crystal; space group; case; functional; remark; result
Cs2CaI4; I4/mmm; -; SevenNet-0 (machine-learned potential); -; "C11 21.19 GPa; C12 3.26 GPa; C13 4.55 GPa; C33 15.63 GPa; C44 0.15 GPa"
FeO₆Ra₂Ta; Fm3̄m; -; r²SCAN+U shifted to the HSE06 gap; -; "photon energy hν at the 10 per micron onset of direct absorption 3.54 eV; direct absorption coefficient at 589 nm 0.00 per μm; ideal PCE at 0.5 μm absorber thickness (direct transitions only) 2.6 %"
S₄Se₂Ta₂V; Cm; -; r²SCAN+rVV10; -; "E above hull 30 meV atom⁻¹; E_coh 5.46 eV per atom; ρ_calc 6.39 g/cc; ΔEf with SOC -1.088 eV per atom"
(100) BaLaNO surface; Pca2₁; 11.1 Å thick layer; vdW-DF-cx; -; surface IP 1.57 eV
CrNb₄S₈; P6₃/mmc; isolated Ta impurity; r²SCAN; it replaces Nb; "E_sol at the solubility limit -0.04 eV; ΔV 0.1 Å³ per solute atom"
Te2SeO7; Pmn21; -; r²SCAN; -; clamped-ion permittivity ε∞ computed with the r2SCAN functional 4.01
BaNaTe₃Y; Cmcm; -; PBEsol; -; electron effective mass 0.46 m_0
LiSrB3S6; Cc; electrons; HSE06 + spin-orbit coupling; -; "peak thermoelectric power factor per relaxation time at 300 K 7.5 ×10¹⁰ W/(m K² s); peak thermoelectric power factor per relaxation time at 600 K 6.8 ×10¹⁰ W/(m K² s); peak thermoelectric power factor per relaxation time at 900 K 6.5 ×10¹⁰ W/(m K² s)"
PuRbTe₂; R3̄m; -; r²SCAN+rVV10 shifted to the HSE06 gap; -; "refractive index n (λ → ∞) 2.39; electronic part of the relative permittivity (εel) 5.72; refractive index at a wavelength of 589 nm 2.75; birefringence Δn at long wavelengths 0.260; birefringence Δn at 589 nm 0.588; photon energy hν at the 1 per micron onset of direct absorption 2.13 eV"
AlC₃GeNSn₂; Pm; -; HSE06; -; "ρ_calc 5.942 g/cc; average nearest-neighbor distance 2.013 angstrom; unit-cell edge length a 5.510 angstrom; b-axis lattice constant 3.373 angstrom; cell length c 5.821 angstrom; conventional unit-cell parameter β 90.21 deg"
TaPt4Se8Te2; P3m1; -; optB88-vdW; doubtful: it includes the strain energy of another functional's geometry; formation energy -0.32 eV per atom
As₃PrZn₃; P6₃/mmc; -; r²SCAN; -; "electron effective mass in the ab plane 0.37 m_0; electron effective mass along c 0.65 m_0"
Eu₂N₂Yb; P3̄m1; -; r²SCAN+rVV10; -; on-site magnetic moment m_Eu 6.54 μB
TiO₂(110) [P4₂/mnm] with a tetragonal Ba₂PbO₄(110) overlayer; -; -; r²SCAN+rVV10 with HSE06 band edges; -; "band offset VBM(film) − VBM(substrate) 0.191 eV; band offset CBM(film) − CBM(substrate) -0.774 eV"
Bi(TeO3)I; P21/c; -; r²SCAN+rVV10; -; "monolayer electron affinity χ 3.62 eV; vertical distance between the top and bottom atoms of a layer 6.55 angstrom; center-to-center distance between adjacent layers in the bulk 8.80 angstrom; nearest atom-pair distance across the interlayer gap 3.71 angstrom"
Au₂CaSi₂; I4/mmm; -; r²SCAN; -; "400–700 nm absorption cross section per volume of a sphere in water in the small-particle limit 15 μm²/μm³; 700–1350 nm absorption cross section per volume of a sphere in water in the small-particle limit 8.7 μm²/μm³"
CuF₆HgSr; C2; -; HSE06; -; maximum magnitude of the atomic-sphere moment μ(Cu) 0.82 μB
UNi2Al3; P6/mmm; -; r²SCAN; not the ground state; average volume per atom 15.6 A^3/atom
Pd₉ZnZr₂; P4/mmm; -; r²SCAN; -; bulk resistivity times mean free path along the axis where the product is largest 37.2 ×10⁻¹⁶ Ω m²
Al₉LaSr₂; R3̄m; in the Ca₂LaAl₉ lattice; HSE12+SOC; -; theoretical Eg 0.00 eV
As₃Ca₂CuZn₂; P6₃/mmc; -; r²SCAN; without LO-TO splitting; highest optical phonon frequency at Γ 252 cm-1
Bi₂Br₉Cs₂Rb; P321; -; r²SCAN+rVV10; -; "Cs 5p orbital occupancy per atom 6.0; cesium 5p band centre (filled states only, valence band top at zero) -7.06 eV; Rb 4p orbital occupancy per atom 6.0; rubidium 4p band centre (filled states only, valence band top at zero) -9.92 eV; Bi 6s orbital occupancy per atom 2.0; bismuth 6s band centre (filled states only, valence band top at zero) -9.46 eV"
YFe3; R-3m; -; BEEF-vdW; -; formation energy -0.08 eV per atom
Fe3N; P6322; -; r²SCAN; -; lowest optical-branch frequency at the BZ center (negative for an imaginary mode) 82.69 cm-1